Calculations on intermetallic Pt2Cu3 (C2/m) with MACE-MPA-0 (machine-learned potential) yield a unit cell volume (10 atoms) of 135.6 Å³.
Calculations on palladium copper hydride (Pd2Cu2H) (P4/mmm) with r2SCAN meta-GGA yield a unit cell volume (Z = 1) of 55.90 Å³.
With r2SCAN+U, we obtain for strontium lanthanum cobalt oxide (Sr2LaCoO5) (C2) a volume of the conventional unit cell (Z = 4) of 517.7 Å³.
Calculations on potassium iridium germanide (KIr2Ge2) (I4/mmm) with r2SCAN meta-GGA yield a unit cell volume (Z = 2) of 197.4 Å³.
Calculations on intermetallic NbV2Ga3 (C2/m) with PET-OMAD-S (machine-learned potential) yield a volume of the unit cell of 172.7 Å³, a number of atoms in the cell of 12 and a volume per atom of 14.39 Å³.
With r2SCAN+rVV10, we obtain for ZnInSbTe (R3m) a unit-cell volume (hexagonal axes) of 379.2 Å³ and a number of atoms in the cell of 12.
With r2SCAN meta-GGA, we obtain for Nb4GeB (P4/mcc) a unit cell volume of 184.3 Å³ and a number of formula units Z of 2.
Calculations on YAu3S3 (R-3) with r2SCAN+rVV10 yield a unit cell volume (hexagonal axes) of 997.9 Å³, a number of atoms in the cell of 42 and a volume per atom of 23.76 Å³.